Simulation summary

| compound | space group | method | result |
|---|---|---|---|
| Ca3TbMn4O12 | Pm | PBE+U | unit-cell volume (20 atoms) 220.8 Å³; volume per atom 11.04 Å³ |
| MgZr2H6 | P-3m1 | r²SCAN | unit-cell volume 81.18 Å³; number of atoms in the cell 9; volume per atom 9.020 Å³ |
| bixbyite In2O3 | Ia-3 | SevenNet-l3i5+D3(BJ) (machine-learned potential) | unit-cell volume (Z = 16) 1073 Å³; volume per atom 13.42 Å³ |
| KScZr2O6 | Imm2 | GGA-PBEsol | unit-cell volume 255.8 Å³; number of formula units Z 2; volume per atom 12.79 Å³ |
| ScInGaCoO6 | R3 | HSE | unit-cell volume (hexagonal axes) 314.6 Å³; number of formula units Z 3 |
| GaN | P-6m2 | LDA | unit-cell volume (4 atoms) 50.77 Å³ |
| MoCo2Zn | Fm-3m | r²SCAN | unit-cell volume (Z = 4) 197.3 Å³ |
| KAsF6 | P63mc | GGA-PBE | unit-cell volume (16 atoms) 435.0 Å³ |
| La3CuO2S3 | Pnma | vdW-DF3-opt2 | unit-cell volume (36 atoms) 681.1 Å³ |
| LaMoN2 | P4/mmm | HISS | unit-cell volume 56.41 Å³; number of atoms in the cell 4 |
| Sr2CuO2Se | P4/mmm | HSE | unit-cell volume (Z = 1) 106.6 Å³ |
| Cs2CdH4 | I-4m2 | r²SCAN+rVV10 | unit-cell volume 342.2 Å³; number of atoms in the cell 14 |